First-principles data

compound & theory & remark & result \\
\hline
Rh (001)–TiN (110) (rock salt type) interface & r²SCAN+rVV10 & - & interfacial cleavage energy 4.03 J m⁻²; work of adhesion (limited to the metal's work of cohesion) 4.03 J m⁻²; contact angle (CA) 72 deg; interfacial distance 1.97 Å \\
trigonal CaI$_2$ (0001)/cubic GaSb (111)A interface & r²SCAN+rVV10 & - & work of separation (WoS) 0.113 J m⁻²; shortest nearest-neighbor distance across the interface 3.82 Å; interface dipole -0.147 eV \\
tetragonal Sm$_2$O$_2$Te (101)/orthorhombic GeSe (100) interface & r²SCAN+rVV10 & - & work of separation (WoS) 0.71 J m⁻²; shortest nearest-neighbor distance across the interface 1.83 Å; interface dipole -1.37 eV \\
cubic Si (100)/orthorhombic Gd$_3$NbO$_7$ (010) interface & r²SCAN+rVV10 & - & work of separation (WoS) 1.31 J m⁻²; shortest nearest-neighbor distance across the interface 1.67 Å; interface dipole 1.28 eV \\
CaFe2O4-type SrY$_2$O$_4$ (100)/chalcopyrite CaGeN$_2$ (110) interface & r²SCAN+rVV10 & - & work of separation (WoS) 1.28 J m⁻²; shortest nearest-neighbor distance across the interface 1.93 Å; interface dipole -1.54 eV \\
fcc Al (111)/monoclinic PbTi$_3$O$_7$ (001) interface & r²SCAN+rVV10 & this method failed a lab check: work of separation & work of separation (WoS) 1.15 J m⁻² \\
Pm-3m FeNi3(100) on P6/mmm YSi2(10-10) & r²SCAN+rVV10 & - & work of separation (WoS) 4.01 J m⁻²; shortest nearest-neighbor distance across the interface 2.16 Å; work function of FeNi$_3$ minus that of YSi$_2$ 0.16 eV \\
orthorhombic PdSe$_2$ (001)/half-Heusler VFeSb (100) interface & r²SCAN+rVV10 & - & work of separation (WoS) 1.83 J m⁻²; shortest nearest-neighbor distance across the interface 2.37 Å; interface dipole 0.84 eV \\
chalcopyrite AgAlTe$_2$ (110)/zinc-blende AlSb (110) interface & r²SCAN+rVV10 & - & work of separation (WoS) 1.11 J m⁻²; shortest nearest-neighbor distance across the interface 2.64 Å; interface dipole -0.0557 eV \\
bcc Nb (100)/trigonal BaMg$_2$Sb$_2$ (10$\bar{1}$1) interface, coincidence cell 3 & r²SCAN+rVV10 & this method failed a lab check: work of separation & work of separation (WoS) 1.58 J m⁻² \\
orthorhombic MoO$_3$ (100)/orthorhombic Al$_2$TiO$_5$ (010) interface & r²SCAN+rVV10 & - & work of separation (WoS) 0.253 J m⁻²; shortest nearest-neighbor distance across the interface 2.65 Å; interface dipole 0.0138 eV \\
orthorhombic SrRuO$_3$ (010)/B2 TbMg (100) interface & r²SCAN+rVV10 & - & work of separation (WoS) 6.37 J m⁻²; shortest nearest-neighbor distance across the interface 2.32 Å; work function of SrRuO$_3$ minus that of TbMg 1.76 eV \\
hcp Lu (0001)/cubic ZrO$_2$ (111) interface & r²SCAN+rVV10 & this method failed a lab check: work of separation & work of separation (WoS) 2.47 J m⁻² \\
Sb (0001)–NbN (001) (rock salt type) interface & r²SCAN+rVV10 & - & interfacial cleavage energy 0.920 J m⁻²; work of adhesion (limited to the metal's work of cohesion) 0.601 J m⁻²; contact angle (CA) 0 deg; interfacial distance 2.74 Å \\
trigonal ZrS$_2$ (0001)/hexagonal CaTa$_4$O$_{11}$ (11$\bar{2}$0) interface & r²SCAN+rVV10 & - & work of separation (WoS) 0.270 J m⁻²; shortest nearest-neighbor distance across the interface 1.90 Å; interface dipole 0.404 eV \\
Au (001)–WO$_3$ (001) (monoclinic tungsten trioxide type) interface & r²SCAN+rVV10 & this method failed a lab check: a work of adhesion's change between two substrates & interfacial cleavage energy 0.50 J m⁻²; work of adhesion (limited to the metal's work of cohesion) 0.50 J m⁻²; contact angle (CA) 130 deg \\
cubic PbSe (100)/orthorhombic GeAsSe (001) interface & r²SCAN+rVV10 & - & work of separation (WoS) 0.31 J m⁻²; shortest nearest-neighbor distance across the interface 3.38 Å; interface dipole -0.06 eV \\
tetragonal SrHCl (001)/cubic BaSnO$_3$ (100) interface & r²SCAN+rVV10 & - & work of separation (WoS) 0.733 J m⁻²; shortest nearest-neighbor distance across the interface 2.58 Å; interface dipole -0.235 eV \\
monoclinic BiScO$_3$ (010)/cubic La$_2$O$_3$ (110) interface & r²SCAN+rVV10 & - & work of separation (WoS) 1.50 J m⁻²; shortest nearest-neighbor distance across the interface 2.03 Å \\
fcc Pt (111)/trigonal HfTe$_2$ (0001) interface, coincidence cell 2 & r²SCAN+rVV10 & - & work of separation (WoS) 1.16 J m⁻²; shortest nearest-neighbor distance across the interface 2.61 Å; work function of Pt minus that of HfTe$_2$ 1.04 eV \\
L12 ScRh$_3$ (100)/cubic RbF (100) interface & r²SCAN+rVV10 & this method failed a lab check: work of separation & work of separation (WoS) 0.911 J m⁻² \\
NiCl$_2$ homobilayer & r²SCAN+rVV10 & - & reversible work of separation per unit interface area 0.217 J m⁻²; shear stiffness K$_s$ 11.5 GPa/nm; vertical gap between the layers' outermost atomic centres 3.112 Å \\
Pnma SrCaGe(100) on Fm-3m MgO(100) & r²SCAN+rVV10 & - & work of separation (WoS) 0.42 J m⁻²; shortest nearest-neighbor distance across the interface 2.65 Å; interface dipole 0.58 eV \\
Cu (001)–VSi$_2$ (11$\bar{2}$1) (C40 type) interface & r²SCAN+rVV10 & - & interfacial cleavage energy 3.13 J m⁻²; work of adhesion (limited to the metal's work of cohesion) 3.13 J m⁻²; contact angle (CA) 57 deg; interfacial distance 1.75 Å \\
P63/mmc Hf(0001) on Pm-3m ScPt3(110), fit 4 & r²SCAN+rVV10 & - & work of separation (WoS) 5.93 J m⁻²; shortest nearest-neighbor distance across the interface 2.60 Å; work function of Hf minus that of ScPt$_3$ -0.271 eV \\
cubic BeS (110)/cubic KBr (100) interface & r²SCAN+rVV10 & - & work of separation (WoS) 0.240 J m⁻²; shortest nearest-neighbor distance across the interface 2.33 Å; interface dipole 1.34 eV \\
tetragonal InGaSb$_2$ (100) [zincblende (110)]/orthorhombic ScAlN$_2$ (100) [wurtzite (11-20)] interface & r²SCAN+rVV10 & - & work of separation (WoS) 0.892 J m⁻²; shortest nearest-neighbor distance across the interface 1.96 Å; interface dipole 2.56 eV \\
tetragonal Cu$_2$ZnSiTe$_4$ (001)/monoclinic Li$_3$TaO$_4$ (001) interface & r²SCAN+rVV10 & - & work of separation (WoS) 0.65 J m⁻²; shortest nearest-neighbor distance across the interface 1.94 Å; interface dipole 0.17 eV \\
I41/amd LuPO4(110) on R-3m Ba3V2O8(0001) & r²SCAN+rVV10 & - & work of separation (WoS) 0.762 J m⁻²; shortest nearest-neighbor distance across the interface 2.32 Å; interface dipole 3.48 eV \\
P-31m Li2ZrF6(10-10) on P42/mnm SnO2(100), fit 2 & r²SCAN+rVV10 & - & work of separation (WoS) 0.578 J m⁻²; shortest nearest-neighbor distance across the interface 1.85 Å; interface dipole -1.69 eV \\
cubic LaS (100)/cubic ZrOS (100) interface & r²SCAN+rVV10 & this method failed a lab check: work of separation & work of separation (WoS) 1.86 J m⁻² \\
orthorhombic Ru$_2$Si (010)/zinc-blende AlSb (110) interface & r²SCAN+rVV10 & this method failed a lab check: work of separation & work of separation (WoS) 2.58 J m⁻² \\